DFT results

We ran r²SCAN+U on KUNb6Cl18 (No. 146) and found that its nearest neighbours (Nb–Cl) is 2.45 Å, its nearest neighbours (U–Cl) is 2.76 Å and its nearest neighbours (K–Cl) is 3.46 Å.
We ran DFT-r2SCAN on Ba2AgBiO6 (No. 225) and found that its electrons per atom (filled shells, Ag 4d) is 9.0, its band centre from the Fermi level (filled shells, Ag 4d) is -4.45 eV, its electrons per atom (filled shells, Ba 5p) is 5.9, its band centre from the Fermi level (filled shells, Ba 5p) is -11.17 eV, its electrons per atom (filled shells, Bi 6s) is 1.0 and its band centre from the Fermi level (filled shells, Bi 6s) is -9.21 eV.
When HgNiCl5 (No. 15) is calculated with DFT-HSE06, the sizes of the largest moments within atomic spheres (Ni) is 1.07 μB.
When n-type carriers in Ba2InO3Br (No. 129) is calculated with HSE06 + spin-orbit coupling, the highest power factor over relaxation time (300 K) is 2.6 ×10¹⁰ W/(m K² s), the highest power factor over relaxation time (600 K) is 7.5 ×10¹⁰ W/(m K² s) and the highest power factor over relaxation time (900 K) is 15 ×10¹⁰ W/(m K² s).
We ran DFT-r2SCAN on TaNi3Pd2 (No. 65) and found that its field gradient Vzz (Ta) is -3.10 ×10²¹ V/m², its field gradient's asymmetry (Ta) is 0.09, its quadrupole coupling size (Ta) is 237 MHz, its highest NQR line (Ta) is 50.8 MHz, its field gradient Vzz (Pd) is -5.07 ×10²¹ V/m² and its field gradient's asymmetry (Pd) is 0.06.
We ran DFT-r2SCAN on Cu3Se2 (No. 155) (using the Pd3Se2 cell parameters) and found that its resistivity times mean free path, ρλ (along c) is 12.54 10⁻¹⁶ Ω m².
When the (010) face of ordered Sn0.5Ge0.5Se0.5Te0.5 (No. 9) (slab thickness = 12.6 Å) is calculated with DFT (LDA) (remark: doubtful: it includes the strain energy of another functional's geometry), the surface energy is 0.4 J/m².
When SrCaBN2Cl (No. 62) is calculated with r²SCAN+U, at the ground state's structure, the estimated depth of Ce³⁺'s 5d level below the conduction band is 0.88 eV.
When KAgPuS3 (Cmcm) is calculated with DFT-HSE06, the computed band gap is 1.4 eV.
When ordered Rb2Se0.25S0.25Te0.5 (No. 10) is calculated with DFT-HSE06, the electron effective mass is 0.32 electron masses.
When LiTl2AgSe4 (No. 82) is calculated with r²SCAN+rVV10, the field gradient Vzz (Li) is 0.019 ×10²¹ V/m², the field gradient's asymmetry (Li) is 0.00, the quadrupole coupling size (Li) is 0.019 MHz, the highest NQR line (Li) is 0.009 MHz, the field gradient Vzz (Ag) is 0.50 ×10²¹ V/m² and the field gradient's asymmetry (Ag) is 0.00.
We ran r²SCAN+rVV10 on P-43m Cu3TaTe4(100) covered by I-42d MgGeAs2(001) and found that its work of separation is 0.70 J/m², its shortest distance across is 2.48 Å and its interface dipole is 0.27 eV.